Simulation summary

* Tm3Pt4 (space group R-3, #148): r2SCAN meta-GGA imaginary part of the interband dielectric function at 0.5 eV 76, imaginary part of the interband dielectric function at 0.75 eV 51, imaginary part of the interband dielectric function at 1 eV 48, imaginary part of the interband dielectric function at 1.25 eV 36, imaginary part of the interband dielectric function at 1.5 eV 29, imaginary part of the interband dielectric function at 2 eV 19
* Pd2SnP (space group Pnma, #62): r2SCAN meta-GGA imaginary part of the interband dielectric function at 0.5 eV 77, imaginary part of the interband dielectric function at 0.75 eV 44, imaginary part of the interband dielectric function at 1 eV 34, imaginary part of the interband dielectric function at 1.25 eV 30, imaginary part of the interband dielectric function at 1.5 eV 30, imaginary part of the interband dielectric function at 2 eV 23
* Ca3ScPt4 (space group P4/mmm, #123): r2SCAN meta-GGA imaginary part of the interband dielectric function at 3 eV 5.2, imaginary part of the interband dielectric function at 5 eV 7.7
* GdAg2 (space group I4/mmm, #139): r2SCAN meta-GGA imaginary part of the interband dielectric function at 3 eV 6.8, imaginary part of the interband dielectric function at 5 eV 6.4
* Sc3Ag2Al7 (space group R-3m, #166): r2SCAN meta-GGA imaginary part of the interband dielectric function at 3 eV 17, imaginary part of the interband dielectric function at 5 eV 8.6
* Fe8As (space group I4/mmm, #139): r2SCAN meta-GGA imaginary part of the interband dielectric function at 3 eV 15, imaginary part of the interband dielectric function at 5 eV 6.5
* LaFeNi2 (space group P63/mmc): r2SCAN meta-GGA imaginary part of the interband dielectric function at 0.5 eV 78, imaginary part of the interband dielectric function at 0.75 eV 47, imaginary part of the interband dielectric function at 1 eV 31, imaginary part of the interband dielectric function at 1.25 eV 25, imaginary part of the interband dielectric function at 1.5 eV 23, imaginary part of the interband dielectric function at 2 eV 23
* Sc2Rh5Ga (space group Pbam, #55): r2SCAN meta-GGA imaginary part of the interband dielectric function at 0.5 eV 116, imaginary part of the interband dielectric function at 0.75 eV 73, imaginary part of the interband dielectric function at 1 eV 44, imaginary part of the interband dielectric function at 1.25 eV 26, imaginary part of the interband dielectric function at 1.5 eV 20, imaginary part of the interband dielectric function at 2 eV 17
* YScTa2Ge2 (space group P4mm, #99): r2SCAN meta-GGA imaginary part of the interband dielectric function at 3 eV 16, imaginary part of the interband dielectric function at 5 eV 7.7
* Mg2Zn3Sn (space group P63/mmc, #194): r2SCAN meta-GGA imaginary part of the interband dielectric function at 3 eV 17, imaginary part of the interband dielectric function at 5 eV 2.6
* CaPdZn11 (space group C2/m, #12): r2SCAN meta-GGA imaginary part of the interband dielectric function at 3 eV 12, imaginary part of the interband dielectric function at 5 eV 4.7
* YZrSi2 (space group Pmc21, #26): r2SCAN meta-GGA imaginary part of the interband dielectric function at 0.5 eV 47, imaginary part of the interband dielectric function at 0.75 eV 29, imaginary part of the interband dielectric function at 1 eV 25, imaginary part of the interband dielectric function at 1.25 eV 22, imaginary part of the interband dielectric function at 1.5 eV 18, imaginary part of the interband dielectric function at 2 eV 15
* La2GaGe (space group Amm2, #38): r2SCAN meta-GGA imaginary part of the interband dielectric function at 0.5 eV 13, imaginary part of the interband dielectric function at 0.75 eV 12, imaginary part of the interband dielectric function at 1 eV 18, imaginary part of the interband dielectric function at 1.25 eV 21, imaginary part of the interband dielectric function at 1.5 eV 17, imaginary part of the interband dielectric function at 2 eV 18
* CaRu4As12 (space group Im-3, #204): r2SCAN meta-GGA imaginary part of the interband dielectric function at 3 eV 22, imaginary part of the interband dielectric function at 5 eV 13
* L21 Ni2ZrAl: r2SCAN meta-GGA imaginary part of the interband dielectric function at 3 eV 15, imaginary part of the interband dielectric function at 5 eV 13
* ordered LaHf0.5Zr0.5P2 (space group P2/m, #10): r2SCAN meta-GGA imaginary part of the interband dielectric function at 3 eV 9.6, imaginary part of the interband dielectric function at 5 eV 10
* Zr3CSb (space group Cmcm): r2SCAN meta-GGA imaginary part of the interband dielectric function at 3 eV 11, imaginary part of the interband dielectric function at 5 eV 10
* Mg4PdGa (space group I422, #97): r2SCAN meta-GGA imaginary part of the interband dielectric function at 0.5 eV 115, imaginary part of the interband dielectric function at 0.75 eV 85, imaginary part of the interband dielectric function at 1 eV 54, imaginary part of the interband dielectric function at 1.25 eV 38, imaginary part of the interband dielectric function at 1.5 eV 22, imaginary part of the interband dielectric function at 2 eV 16
* Hf2Ta2Ru (space group I4/mmm, #139): r2SCAN meta-GGA imaginary part of the interband dielectric function at 0.5 eV 67, imaginary part of the interband dielectric function at 0.75 eV 48, imaginary part of the interband dielectric function at 1 eV 34, imaginary part of the interband dielectric function at 1.25 eV 23, imaginary part of the interband dielectric function at 1.5 eV 19, imaginary part of the interband dielectric function at 2 eV 20
* Ni5InTe (space group P4/mmm, #123): r2SCAN meta-GGA imaginary part of the interband dielectric function at 3 eV 7.8, imaginary part of the interband dielectric function at 5 eV 7.3
* BaIn (space group Pmma): r2SCAN meta-GGA imaginary part of the interband dielectric function at 3 eV 11, imaginary part of the interband dielectric function at 5 eV 3.2
* CaLa2Sb2 (space group P4/mbm, #127): r²SCAN+rVV10 imaginary part of the interband dielectric function at 3 eV 12, imaginary part of the interband dielectric function at 5 eV 8.8
* Ca2Ru3RhSi4 (space group P-4m2, #115): r2SCAN meta-GGA imaginary part of the interband dielectric function at 0.5 eV 33, imaginary part of the interband dielectric function at 0.75 eV 25, imaginary part of the interband dielectric function at 1 eV 25, imaginary part of the interband dielectric function at 1.25 eV 26, imaginary part of the interband dielectric function at 1.5 eV 20, imaginary part of the interband dielectric function at 2 eV 15
* Mg3IrCu2 (space group P-3m1, #164): r2SCAN meta-GGA imaginary part of the interband dielectric function at 0.5 eV 133, imaginary part of the interband dielectric function at 0.75 eV 73, imaginary part of the interband dielectric function at 1 eV 51, imaginary part of the interband dielectric function at 1.25 eV 30, imaginary part of the interband dielectric function at 1.5 eV 20, imaginary part of the interband dielectric function at 2 eV 13
* BaScCr2O8 (space group P-3m1, #164): r²SCAN+U imaginary part of the interband dielectric function at 3 eV 1.8, imaginary part of the interband dielectric function at 5 eV 4.3
* CaAl3 (space group R-3m, #166): r2SCAN meta-GGA imaginary part of the interband dielectric function at 0.5 eV 118, imaginary part of the interband dielectric function at 0.75 eV 92, imaginary part of the interband dielectric function at 1 eV 53, imaginary part of the interband dielectric function at 1.25 eV 43, imaginary part of the interband dielectric function at 1.5 eV 32, imaginary part of the interband dielectric function at 2 eV 24
* Zr2AuB2 (space group Cmmm, #65): r2SCAN meta-GGA imaginary part of the interband dielectric function at 0.5 eV 29, imaginary part of the interband dielectric function at 0.75 eV 25, imaginary part of the interband dielectric function at 1 eV 22, imaginary part of the interband dielectric function at 1.25 eV 17, imaginary part of the interband dielectric function at 1.5 eV 13, imaginary part of the interband dielectric function at 2 eV 11
* Y3MgRh8 (space group R3m, #160): r2SCAN meta-GGA imaginary part of the interband dielectric function at 3 eV 13, imaginary part of the interband dielectric function at 5 eV 7.4
* LaMnNi4 (space group Cmmm, #65): r2SCAN meta-GGA imaginary part of the interband dielectric function at 0.5 eV 43, imaginary part of the interband dielectric function at 0.75 eV 44, imaginary part of the interband dielectric function at 1 eV 46, imaginary part of the interband dielectric function at 1.25 eV 35, imaginary part of the interband dielectric function at 1.5 eV 30, imaginary part of the interband dielectric function at 2 eV 20
* Y2MgIr3Ge4 (space group P-4m2, #115): r2SCAN meta-GGA imaginary part of the interband dielectric function at 0.5 eV 69, imaginary part of the interband dielectric function at 0.75 eV 47, imaginary part of the interband dielectric function at 1 eV 36, imaginary part of the interband dielectric function at 1.25 eV 24, imaginary part of the interband dielectric function at 1.5 eV 18, imaginary part of the interband dielectric function at 2 eV 12
* Pd8Sn2Se (space group C2/m): r2SCAN meta-GGA imaginary part of the interband dielectric function at 0.5 eV 50, imaginary part of the interband dielectric function at 0.75 eV 36, imaginary part of the interband dielectric function at 1 eV 33, imaginary part of the interband dielectric function at 1.25 eV 29, imaginary part of the interband dielectric function at 1.5 eV 27, imaginary part of the interband dielectric function at 2 eV 19
* BaPd2Zn5 (space group Immm): r2SCAN meta-GGA imaginary part of the interband dielectric function at 0.5 eV 115, imaginary part of the interband dielectric function at 0.75 eV 64, imaginary part of the interband dielectric function at 1 eV 43, imaginary part of the interband dielectric function at 1.25 eV 35, imaginary part of the interband dielectric function at 1.5 eV 31, imaginary part of the interband dielectric function at 2 eV 11